First-principles data

Cd<sub>2</sub>Zn<sub>5</sub>Te<sub>7</sub> (cadmium zinc telluride) (R3m, rhombohedral) by GGA-PBEsol -> conventional cell volume (hexagonal axes, 42 atoms) 1244 Å³
trichromium dicarbide (Cmcm, orthorhombic) by GGA-PBE -> conventional cell volume 178.8 Å³, number of atoms in the cell 20